First-principles data

We ran r2SCAN meta-GGA on Pd6CrTi [P4/mmm, no. 123] and found that its Vzz at the Ti nucleus is -0.61 ×10²¹ V/m², its electric field gradient asymmetry η at the titanium nucleus is 0.00, its modulus of the titanium nuclear quadrupole coupling e²Qq/h is 3.67 MHz, its highest-frequency Ti NQR line is 0.787 MHz, its Vzz at the Cr nucleus is -1.34 ×10²¹ V/m² and its electric field gradient asymmetry η at the chromium nucleus is 0.00.
We ran r2SCAN meta-GGA on Al5Zn [Cm, no. 8] and found that its Vzz at the Zn nucleus is 0.83 ×10²¹ V/m², its electric field gradient asymmetry η at the zinc nucleus is 0.84, its modulus of the zinc nuclear quadrupole coupling e²Qq/h is 2.44 MHz and its highest-frequency Zn NQR line is 0.663 MHz.
We ran r2SCAN+rVV10 on CdCl2-type CdBr2 and found that its Vzz at the Cd nucleus is 0.78 ×10²¹ V/m², its electric field gradient asymmetry η at the cadmium nucleus is 0.00, its Vzz at the Br nucleus is -4.19 ×10²¹ V/m², its electric field gradient asymmetry η at the bromine nucleus is 0.00, its modulus of the bromine nuclear quadrupole coupling e²Qq/h is 31.2 MHz and its highest-frequency Br NQR line is 15.6 MHz.
We ran r2SCAN meta-GGA on BeBaSiO4 [Cm, no. 8] and found that its Vzz at the Ba nucleus is 8.98 ×10²¹ V/m², its electric field gradient asymmetry η at the barium nucleus is 0.05, its modulus of the barium nuclear quadrupole coupling e²Qq/h is 51.2 MHz, its highest-frequency Ba NQR line is 25.6 MHz, its Vzz at the Be nucleus is 0.037 ×10²¹ V/m² and its electric field gradient asymmetry η at the beryllium nucleus is 0.92.
When MoBr2Cl2 [C2/m] is calculated with r2SCAN+U+rVV10, the Vzz at the Mo nucleus is 14.9 ×10²¹ V/m², the electric field gradient asymmetry η at the molybdenum nucleus is 0.39, the modulus of the molybdenum nuclear quadrupole coupling e²Qq/h is 7.90 MHz, the highest-frequency Mo NQR line is 2.30 MHz, the Vzz at the Cl nucleus is -10.6 ×10²¹ V/m² and the electric field gradient asymmetry η at the chlorine nucleus is 0.73.
We ran r2SCAN+U on MoFeO4F [P4/nmm, no. 129] and found that its Vzz at the O nucleus is 4.45 ×10²¹ V/m², its electric field gradient asymmetry η at the oxygen nucleus is 0.29, its modulus of the oxygen nuclear quadrupole coupling e²Qq/h is 2.76 MHz, its highest-frequency O NQR line is 0.814 MHz, its Vzz at the F nucleus is 12.1 ×10²¹ V/m² and its electric field gradient asymmetry η at the fluorine nucleus is 0.00.
We ran r2SCAN meta-GGA on Ga2Zn3La3 [Cmcm, no. 63] and found that its Vzz at the Ga nucleus is 1.72 ×10²¹ V/m², its electric field gradient asymmetry η at the gallium nucleus is 0.14, its modulus of the gallium nuclear quadrupole coupling e²Qq/h is 7.12 MHz and its highest-frequency Ga NQR line is 3.57 MHz.
We ran r2SCAN meta-GGA on Pd6Ga2Al [P42/mnm] and found that its Vzz at the Ga nucleus is -2.48 ×10²¹ V/m², its electric field gradient asymmetry η at the gallium nucleus is 0.29, its modulus of the gallium nuclear quadrupole coupling e²Qq/h is 10.2 MHz, its highest-frequency Ga NQR line is 5.19 MHz, its Vzz at the Al nucleus is 1.12 ×10²¹ V/m² and its electric field gradient asymmetry η at the aluminum nucleus is 0.08.
When ZnLaAsO [R-3m, no. 166] is calculated with r2SCAN meta-GGA, the Vzz at the La nucleus is -0.48 ×10²¹ V/m², the electric field gradient asymmetry η at the lanthanum nucleus is 0.00, the modulus of the lanthanum nuclear quadrupole coupling e²Qq/h is 2.41 MHz, the highest-frequency La NQR line is 0.516 MHz, the Vzz at the Zn nucleus is 2.28 ×10²¹ V/m² and the electric field gradient asymmetry η at the zinc nucleus is 0.00.
When PaRb2F7 [C2/c, no. 15] is calculated with r2SCAN meta-GGA, the Vzz at the Rb nucleus is -2.57 ×10²¹ V/m², the electric field gradient asymmetry η at the rubidium nucleus is 0.91, the modulus of the rubidium nuclear quadrupole coupling e²Qq/h is 8.31 MHz, the highest-frequency Rb NQR line is 4.69 MHz, the Vzz at the Pa nucleus is 48.5 ×10²¹ V/m² and the electric field gradient asymmetry η at the protactinium nucleus is 0.39.
We ran r2SCAN meta-GGA on Zn2Au2MgCa [P-3m1, no. 164] and found that its Vzz at the Ca nucleus is -1.01 ×10²¹ V/m², its electric field gradient asymmetry η at the calcium nucleus is 0.00, its modulus of the calcium nuclear quadrupole coupling e²Qq/h is 0.997 MHz, its highest-frequency Ca NQR line is 0.214 MHz, its Vzz at the Mg nucleus is 0.40 ×10²¹ V/m² and its electric field gradient asymmetry η at the magnesium nucleus is 0.00.
We ran r2SCAN meta-GGA on ZrTi3Rh6 [P21/m] and found that its Vzz at the Zr nucleus is -2.81 ×10²¹ V/m², its electric field gradient asymmetry η at the zirconium nucleus is 0.14, its modulus of the zirconium nuclear quadrupole coupling e²Qq/h is 11.9 MHz and its highest-frequency Zr NQR line is 3.57 MHz.
When In2BiSrO6 [R3, no. 146] is calculated with r2SCAN meta-GGA, the Vzz at the Sr nucleus is 7.07 ×10²¹ V/m², the electric field gradient asymmetry η at the strontium nucleus is 0.00, the modulus of the strontium nuclear quadrupole coupling e²Qq/h is 52.1 MHz, the highest-frequency Sr NQR line is 8.69 MHz, the Vzz at the Bi nucleus is -9.87 ×10²¹ V/m² and the electric field gradient asymmetry η at the bismuth nucleus is 0.00.
We ran r2SCAN meta-GGA on RbF·H2O [Pnma, no. 62] and found that its Vzz at the Rb nucleus is 2.51 ×10²¹ V/m², its electric field gradient asymmetry η at the rubidium nucleus is 0.10, its modulus of the rubidium nuclear quadrupole coupling e²Qq/h is 8.10 MHz, its highest-frequency Rb NQR line is 4.06 MHz, its Vzz at the O nucleus is -12.0 ×10²¹ V/m² and its electric field gradient asymmetry η at the oxygen nucleus is 0.90.
When Sn3AlPd4Sr2 [P-4m2, no. 115] is calculated with r2SCAN meta-GGA, the Vzz at the Sr nucleus is 0.97 ×10²¹ V/m², the electric field gradient asymmetry η at the strontium nucleus is 0.49, the modulus of the strontium nuclear quadrupole coupling e²Qq/h is 7.16 MHz, the highest-frequency Sr NQR line is 1.17 MHz, the Vzz at the Al nucleus is -0.56 ×10²¹ V/m² and the electric field gradient asymmetry η at the aluminum nucleus is 0.00.
When Na3Zn2PdO6 [C2/m] is calculated with r2SCAN meta-GGA, the Vzz at the Zn nucleus is 2.33 ×10²¹ V/m², the electric field gradient asymmetry η at the zinc nucleus is 0.01, the modulus of the zinc nuclear quadrupole coupling e²Qq/h is 6.88 MHz and the highest-frequency Zn NQR line is 2.06 MHz.
When LaGd2Mg3Ir2Pt [Amm2] is calculated with r2SCAN meta-GGA, the Vzz at the Gd nucleus is 5.43 ×10²¹ V/m² and the electric field gradient asymmetry η at the gadolinium nucleus is 0.93.
We ran r2SCAN meta-GGA on AgMg3Ba [P6_3/mmc, no. 194] and found that its Vzz at the Ba nucleus is -1.07 ×10²¹ V/m², its electric field gradient asymmetry η at the barium nucleus is 0.00, its modulus of the barium nuclear quadrupole coupling e²Qq/h is 6.11 MHz, its highest-frequency Ba NQR line is 3.06 MHz, its Vzz at the Mg nucleus is -1.25 ×10²¹ V/m² and its electric field gradient asymmetry η at the magnesium nucleus is 0.72.
When CsAlN4H8 [P4/n, no. 85] is calculated with r2SCAN+rVV10, the Vzz at the Cs nucleus is 6.00 ×10²¹ V/m², the electric field gradient asymmetry η at the cesium nucleus is 0.00, the modulus of the cesium nuclear quadrupole coupling e²Qq/h is 0.497 MHz, the highest-frequency Cs NQR line is 0.107 MHz, the Vzz at the Al nucleus is -0.89 ×10²¹ V/m² and the electric field gradient asymmetry η at the aluminum nucleus is 0.00.
When GePN3 [P21] is calculated with r2SCAN meta-GGA, the Vzz at the Ge nucleus is -12.5 ×10²¹ V/m², the electric field gradient asymmetry η at the germanium nucleus is 0.44, the modulus of the germanium nuclear quadrupole coupling e²Qq/h is 59.4 MHz, the highest-frequency Ge NQR line is 9.75 MHz, the Vzz at the P nucleus is -5.18 ×10²¹ V/m² and the electric field gradient asymmetry η at the phosphorus nucleus is 0.36.
We ran r2SCAN meta-GGA on TiZr2C2 [C2/m, no. 12] and found that its Vzz at the Ti nucleus is -9.91 ×10²¹ V/m², its electric field gradient asymmetry η at the titanium nucleus is 0.80, its modulus of the titanium nuclear quadrupole coupling e²Qq/h is 59.2 MHz and its highest-frequency Ti NQR line is 11.8 MHz.
We ran r2SCAN meta-GGA on Ru2Y3Ge3 [Cmcm, no. 63] and found that its Vzz at the Ru nucleus is -5.65 ×10²¹ V/m², its electric field gradient asymmetry η at the ruthenium nucleus is 0.59, its modulus of the ruthenium nuclear quadrupole coupling e²Qq/h is 62.8 MHz and its highest-frequency Ru NQR line is 17.8 MHz.
When PtNa2Cl2F4 [C2/m, no. 12] is calculated with r2SCAN meta-GGA, the Vzz at the Na nucleus is 0.57 ×10²¹ V/m², the electric field gradient asymmetry η at the sodium nucleus is 0.35, the modulus of the sodium nuclear quadrupole coupling e²Qq/h is 1.44 MHz, the highest-frequency Na NQR line is 0.737 MHz, the Vzz at the Cl nucleus is 26.1 ×10²¹ V/m² and the electric field gradient asymmetry η at the chlorine nucleus is 0.07.
When CoAg2CaF6 [P2_1/c, no. 14] is calculated with r2SCAN+U, the Vzz at the Co nucleus is 9.54 ×10²¹ V/m², the electric field gradient asymmetry η at the cobalt nucleus is 0.10, the modulus of the cobalt nuclear quadrupole coupling e²Qq/h is 96.9 MHz and the highest-frequency Co NQR line is 20.7 MHz.